Computed values

crystal & space group & case & method & remark & result \\
\hline
skippenite (Bi2TeSe2) & - & positive charge carriers (holes) & r2SCAN+SOC & The undoped crystal's own electrons and holes change the coefficient by 10 μV/K or more up to 10¹⁹ per cm³ at 300 K, up to 10²⁰ at 600 K and up to 10²⁰ at 900 K, and the second set's often at heavier doping and lower temperature too. Those values, of which some even have their sign reversed, hang on the gap, and on giving electrons and holes the same relaxation time. r2SCAN usually makes a gap too narrow. HSE06 gives these bands a gap of 0.19 eV & highest power factor over relaxation time (300 K) 13 ×10¹⁰ W/(m K² s); highest power factor over relaxation time (900 K) 93 ×10¹⁰ W/(m K² s) \\
SrCaZnSb2 & No. 36 & positive charge carriers (holes) & HSE06+SOC & - & highest power factor over relaxation time (with a coefficient of at least 100 microvolt per K, 300 K) 2.4 ×10¹⁰ W/(m K² s); highest power factor over relaxation time (with a coefficient of at least 100 microvolt per K, 600 K) 9.1 ×10¹⁰ W/(m K² s) \\
Te2O3F2 & No. 2 & positive charge carriers (holes) & r2SCAN+SOC & - & highest power factor over relaxation time (300 K) 21 ×10¹⁰ W/(m K² s); highest power factor over relaxation time (600 K) 32 ×10¹⁰ W/(m K² s); highest power factor over relaxation time (900 K) 33 ×10¹⁰ W/(m K² s) \\
lithium tetrachlorogallate & No. 14 & positive charge carriers (holes) & r2SCAN+SOC & The holes are so heavy that they may hop rather than move in bands, which the calculation assumes & highest power factor over relaxation time (300 K) 7.8 ×10¹⁰ W/(m K² s); highest power factor over relaxation time (600 K) 9.9 ×10¹⁰ W/(m K² s); highest power factor over relaxation time (900 K) 9.5 ×10¹⁰ W/(m K² s) \\